crystal & space group & system & functional & result \\
\hline
BaWO4 & Cmcm & electrons & HSE06 + spin-orbit coupling & (PF/τ)_max (300 K) 7.5 ×10¹⁰ W/(m K² s); (PF/τ)_max (600 K) 20 ×10¹⁰ W/(m K² s); (PF/τ)_max (900 K) 34 ×10¹⁰ W/(m K² s) \\
Sr2P7I & P213 & interstitial hydrogen atom (H_i) & the study of a defect (r2SCAN, against HSE06's band edges) & mid-gap defect formation energy in the most favourable chemical-potential limit 1.43 eV; formation energy of interstitial H⁺ with the Fermi level at the valence band maximum 0.02 eV \\